Crystal, Symmetry, System, Method, Result
Mg2CdPd3Zn2, Immm, -, hybrid DFT (HSE06), volume per atom 16 Å^3/atom
rhombohedral Al₂CO, "R3̄m, rhombohedral", under biaxial strain of +1.5% in the (101̄0) plane, DFT-PBEsol, "lowest zone-centre optic mode frequency (negative when imaginary) 142.8 cm^-1; directionally averaged lattice thermal conductivity κ_L at room temperature 11.21 W m⁻¹ K⁻¹; κ_L perpendicular to c at room temperature 11.95 W m⁻¹ K⁻¹; κ_L along the c axis at room temperature 9.718 W m⁻¹ K⁻¹; mean phonon thermal conductivity κ_ph at room temperature, excluding phonon-isotope scattering 11.21 W m⁻¹ K⁻¹"
tetragonal AuNb₅Ta₄, "P4/mmm, tetragonal", -, DFT (r2SCAN), density of states at the Fermi level 1.06 per eV per atom
rhombohedral Al₃MnMg₂S₈, "R3̄m, rhombohedral", -, DFT (r2SCAN), net magnetization 0.3 μB/atom
cubic TaTlBa₂O₆, "Fm3̄m, cubic", uniaxial strain ε = -0.8% along [001], TASK, computed energy band gap 3.3 eV
monoclinic Fe₂RbCl₈, "C2/m, monoclinic", -, r²SCAN+U+rVV10, formation energy from the elements -1.1 eV per atom
trigonal In₄NP₂Sb, "P3m1, trigonal", -, hybrid DFT (HSE06), volume per atom 25 Å^3/atom
tetragonal ZnNaAsO₄, "I4̄, tetragonal", uniaxial strain ε = -2% along [100], DFT-PBEsol, "lowest zone-centre optic mode frequency (negative when imaginary) 118.1 cm^-1; mean high-frequency relative permittivity 2.945; n_avg (long-wavelength limit, mean over directions) 1.716"
monoclinic NbCrBa₂S₆, "C2/m, monoclinic", "Ba vacancy (Va(Ba)) diffusion, ion charge: 2, path: the easiest that leads in all three directions", r²SCAN on a learned potential's paths, migration energy for three-dimensional diffusion 2.61 eV
IrBi2, P21/c, -, HSE06 + SOC, undoped Seebeck coefficient α at room temperature (scattering rate ∝ DOS) -151 uV/K; undoped Seebeck coefficient α at 600 K (scattering rate ∝ DOS) -98 uV/K; undoped Seebeck coefficient α at 900 K (scattering rate ∝ DOS) -68 uV/K
cubic IrMoTa₂, "Fm3̄m, cubic", -, DFT (r2SCAN), DOS at E_F with SOC 0.64 per eV per atom
Ra2NiSb2, C2/m, -, r²SCAN+rVV10, orbital-resolved DOS at E_F for Ra 6d (eV⁻¹ per Ra atom) 0.25; orbital-resolved DOS at E_F for Ni 3d (eV⁻¹ per Ni atom) 1.47; orbital-resolved DOS at E_F for Sb 5s (eV⁻¹ per Sb atom) 0.017; orbital-resolved DOS at E_F for Sb 5p (eV⁻¹ per Sb atom) 0.57
BaPdS3, P63/mmc, -, PBEsol+DMFT, maximum dynamically screened moment of a d shell in the paramagnetic state 0.031 μB; instantaneous d-shell moment (maximum over sites) 0.940 μB
cubic Co₃W, "Pm3̄n, cubic", -, hybrid DFT (HSE06), net magnetization 0.7 μB/atom
CaMg5Se6, C2/m, at 2 GPa, DFT-PBEsol, volume per atom 20 Å^3/atom
β-Zn₂P₂O₇, "C2/m, monoclinic", -, DFT (r2SCAN), electron mass parallel to the b-axis 0.42 m₀; CB effective mass m_e* at 34° from the a* direction 0.42 m₀; electron mass 34° off the c-axis 0.49 m₀